Simulation summary

Ga3BNSb3 [Amm2]; DFT (r2SCAN); min. optical phonon freq. at Γ (imag. as negative): 54.77 cm^-1
BaLa3Mn4O12 [Im-3m]; r2SCAN+U; manganese electric field gradient (EFG) asymmetry parameter: 0.00; abs(CQ) for Mn: 5.94 MHz; highest Mn NQR frequency: 1.78 MHz; EFG Vzz (O): 7.42 ×10²¹ V/m²; oxygen electric field gradient (EFG) asymmetry parameter: 0.20; abs(CQ) for O: 4.59 MHz
Fr2PdCl5 [P4/mmm]; r2SCAN+rVV10; mean on-site interatomic force constant (IFC) for Fr: 31 N/m; mean on-site interatomic force constant (IFC) for Pd: 258 N/m; mean on-site interatomic force constant (IFC) for Cl: 70 N/m
orthorhombic SrSn(001) deposited on hexagonal MoS2(0001), coincidence cell 2; r2SCAN+rVV10; shortest film–substrate distance: 2.95 angstrom; dipole-induced potential shift at the interface: -1.15 eV